[r²SCAN] La4CaSi3O13 [P63]: heat capacity Cv at 50 K = 69 J/(mol K), heat capacity Cv at 100 K = 176 J/(mol K), heat capacity Cv at 200 K = 311 J/(mol K), heat capacity Cv at 298 K = 382 J/(mol K), heat capacity Cv at 600 K = 472 J/(mol K), heat capacity Cv at 1000 K = 504 J/(mol K)
[r²SCAN] In2MgSe4 [P-42m]: minimum optical phonon frequency ω_min at the Γ point (imaginary modes negative) = 56.74 cm-1, average linear thermal expansion coefficient at 300 K = 7.277 ×10⁻⁶ K⁻¹, overall Grueneisen parameter (T = 300 K) = 0.551, Cp(300 K) = 166.04 J/(mol K), absolute entropy at 298.15 K = 269.85 J/(mol K)
[r²SCAN] TaFeRuPt [Pmmm]: energy above the convex hull = 40 meV atom⁻¹, atomisation energy per atom = 6.57 eV per atom, density of states at the Fermi level = 0.44 per eV per atom, bare Sommerfeld coefficient = 4.12 mJ/(mol K²), density ρ = 15.23 g/cm^3, DFT+SOC formation energy = -0.425 eV per atom
[PBEsol+DMFT] ordered Cr3Sn0.25Si0.75 [Fm-3]: Sommerfeld constant = 5.912 mJ/(mol K²)
[r²SCAN] AlCoPt2 [I4/mmm]: energy above the convex hull = 7 meV atom⁻¹, atomisation energy per atom = 5.59 eV per atom, density of states at the Fermi level = 0.25 per eV per atom, bare Sommerfeld coefficient = 2.32 mJ/(mol K²), density ρ = 14.33 g/cm^3, DFT+SOC formation energy = -0.649 eV per atom
[r²SCAN] Al2La3Ba [Pmc21]: energy above the convex hull = 94 meV atom⁻¹, atomisation energy per atom = 3.73 eV per atom, density of states at the Fermi level = 0.90 per eV per atom, bare Sommerfeld coefficient = 12.72 mJ/(mol K²), density ρ = 5.17 g/cm^3
[a learned potential, harmonic, at constant volume, without any electrons' part, on a structure that the potential relaxed and DFT didn't] GaVO4 [R3c]: lattice specific heat Cv at 298 K (harmonic phonons, ML potential) = 107.4 J/(mol K)
[r²SCAN] In6Ir6Ca [Immm]: energy above the convex hull = 65 meV atom⁻¹, atomisation energy per atom = 4.81 eV per atom, density of states at the Fermi level = 0.73 per eV per atom, bare Sommerfeld coefficient = 22.4 mJ/(mol K²), density ρ = 12.96 g/cm^3, DFT+SOC formation energy = -0.259 eV per atom
[r²SCAN] SnHf4AsN2 [P-6m2]: energy above the convex hull = 118 meV atom⁻¹, atomisation energy per atom = 6.38 eV per atom, density of states at the Fermi level = 0.27 per eV per atom, bare Sommerfeld coefficient = 5.04 mJ/(mol K²), density ρ = 12.15 g/cm^3, DFT+SOC formation energy = -1.239 eV per atom
[r2SCAN, harmonic, at constant volume] Si28C3N [I-43m], element: N: constant-volume heat capacity at 298 K (r2SCAN, harmonic approximation) = 608 J/(mol K)
[r²SCAN] In2PtCa [Cmcm]: phonon contribution to the entropy (T = 50 K) = 24.0 J/(mol K), phonon contribution to the entropy (T = 100 K) = 67.2 J/(mol K), phonon contribution to the entropy (T = 200 K) = 127.6 J/(mol K), phonon contribution to the entropy (T = 298 K) = 165.6 J/(mol K), phonon contribution to the entropy (T = 600 K) = 234.4 J/(mol K), phonon contribution to the entropy (T = 1000 K) = 284.8 J/(mol K)
[r²SCAN] ZnAuCaSr [Amm2]: energy above the convex hull = 33 meV atom⁻¹, atomisation energy per atom = 2.73 eV per atom, density of states at the Fermi level = 0.61 per eV per atom, bare Sommerfeld coefficient = 5.72 mJ/(mol K²), density ρ = 5.78 g/cm^3, DFT+SOC formation energy = -0.545 eV per atom